DFT results

Dy<sub>2</sub>GeO<sub>6</sub>Pd in P-1, #2
functional: r2SCAN meta-GGA
remark: 4f moments left out
net magnetic moment: 0.00 μB/atom